When K2Na2PbO4 (No. 12) is calculated with DFT (r2SCAN), the energy of formation is -1.4 eV per atom.

When NaGaNpO5 (C2/c) is calculated with r2SCAN shifted to the HSE06 gap, the refractive index at 589 nm (along b) is 2.00, the refractive index at 589 nm (at 5° from a) is 2.01 and the refractive index at 589 nm (nearly perpendicular to the ab plane) is 2.05.

When LaInO3 (Pm-3m) is calculated with HSE06+BSE (remark: doubtful), the binding energy of the lowest direct exciton is 0.456 eV and the energy of the lowest bright exciton is 3.061 eV.

When CuCrW2O8 (C2/c) is calculated with r2SCAN+U, the elastic constant (C46) is -12.5 GPa.

We ran hybrid DFT (HSE06) on Li2ScNpF8 (C2) and found that its calculated band gap is 3.5 eV.

We ran DFT (r2SCAN) on pseudo-hollandite RbCr5Se8 (absolute temperature 600 K) and found that its lattice thermal conductivity is 1.2 W/(m K), its isotopically pure lattice thermal conductivity is 1.2 W/(m K), its lattice thermal conductivity in 100 nm grains is 1.1 W/(m K), its lattice thermal diffusivity is 0.67 mm²/s, its isochoric heat capacity is 1.85 MJ/(m³ K) and its heat capacity weighted anharmonic linewidth percent of frequency is 4.2.

When mobile electrons in DyAuPb (No. 216) is calculated with hybrid DFT (HSE06), the Seebeck coefficient at 900 K (doping 1e+18 per cm³) is -22 μV/K, the Seebeck coefficient at 900 K (doping 1e+19 per cm³) is -35 μV/K, the Seebeck coefficient at 900 K (doping 1e+20 per cm³) is -125 μV/K and the Seebeck coefficient at 900 K (doping 1e+21 per cm³) is -89 μV/K.

We ran DFT (r2SCAN) on LiAgCaCl4 (Imma) and found that its energy of formation is -1.9 eV per atom.

We ran r2SCAN+U and HSE06 on Zn2MnTaO6 (No. 1) and found that its highest polar longitudinal frequency is 800 cm-1.

We ran r2SCAN with HSE06 band edges on a H interstitial defect (H_i) in NASICON-type RbSn2(PO4)3 and found that its zero phonon line (hole capture at charge -1) is 4.31 eV, its relaxation energy (hole capture at charge -1) is 1.62 eV, its mean phonon energy (hole capture at charge -1) is 67 meV, its classical barrier to nonradiative capture (hole capture at charge -1) is 1.11 eV, its emission peak if radiative (hole capture at charge -1) is 2.68 eV and its emission width at 300 K (hole capture at charge -1) is 0.84 eV.

When Ba8In2Sn (No. 12) is calculated with DFT (r2SCAN), the elastic constant (C44) is 12.1 GPa, the elastic constant (C55) is 5.4 GPa, the elastic constant (C66) is 11.5 GPa, the elastic constant (C15) is -3.6 GPa, the elastic constant (C25) is -1.7 GPa and the elastic constant (C35) is -1.0 GPa.

We ran DFT (r2SCAN) on Pd6Bi (R-3m) and found that its plasma frequency is 4.51 eV, its rms Fermi velocity is 4.99 ×10⁵ m/s, its resistivity times mean free path is 13.3 ×10⁻¹⁶ Ω m², its lowest plasma frequency is 2.83 eV, its highest plasma frequency is 5.14 eV and its resistivity times mean free path along best axis is 10.5 ×10⁻¹⁶ Ω m².

We ran r2SCAN+rVV10 on CsMnSe2 (C2/c) and found that its mean electron mass is 2.20 electron masses.

When a substitutional Sn impurity at the Bi site (SnBi) in Bi2MgSe4 (No. 166) is calculated with r2SCAN+rVV10 with HSE06 band edges (remark: further charges may be stable), the transition level above valence band (+1/-1) is 0.44 eV and the transition level below conduction band (+1/-1) is 0.76 eV.

We ran r2SCAN+rVV10 on KTlCdCl6 (No. 149) and found that its electron density of states mass is 0.89 m_e, its effective density of conduction states at 300 K is 2.1e+19 per cm³, its distance to the next conduction band is 2.50 eV, its hole mass is 8.0 m_e, its hole density of states mass is 20 m_e and its effective density of valence states at 300 K is 2.3e+21 per cm³.

When Cu2O(111) on a Si(111) substrate is calculated with r2SCAN+rVV10, the work of separation is 2.60 J/m², the shortest distance across is 1.67 Å and the interface dipole is -0.0885 eV.

We ran DFT (r2SCAN) on TiRuO4 (No. 65) and found that its energy of formation is -2.2 eV per atom.

We ran DFT (PBEsol) on a film with its surfaces parallel to the (11-20) planes of CuIrS2 (around 14 Å in thickness, indices relative to the ordered structure's axes, outermost Ir exchanged for Ru) and found that its work function is 4.8 eV.

We ran PET-OMat-S (machine-learned potential) on InZrN2 (No. 123) (lattice fixed to that of YZrN2) and found that its shear modulus (Hill average) is 58.73 GPa, its Young's modulus (Hill average) is 155.4 GPa, its elastic constant C11 is 238.8 GPa, its elastic constant C12 is 84.26 GPa, its elastic constant C13 is 106.8 GPa and its elastic constant C33 is 246.6 GPa.

When Ba4LiZn (No. 123) is calculated with DFT (PBEsol), the bulk modulus is 12 GPa.

When Mo2BC (No. 63) is calculated with DFT (PBEsol), the shear modulus is 201 GPa and the Young's modulus is 504 GPa. In the lab, it shows a Young's modulus of 460 GPa (orthorhombic).

When SbCl4F (No. 82) is calculated with r2SCAN+rVV10, the electron density of states mass is 0.70 m_e, the effective density of conduction states at 300 K is 1.5e+19 per cm³, the distance to the next conduction band is 0.92 eV, the hole mass is 29 m_e, the hole density of states mass is 20 m_e and the effective density of valence states at 300 K is 2.3e+21 per cm³.

We ran r2SCAN+U on SrLaMn2O6 (No. 121) and found that its width of hyperbolic range is 0.00 eV and its mean interband ε2 from 800 to 2500 nm is 2.7.

When Al3BN2P2 (No. 115) is calculated with PET-OMat-S+D3(BJ) (machine-learned potential) (remark: without LO-TO splitting), the top optical phonon is 717 cm⁻¹.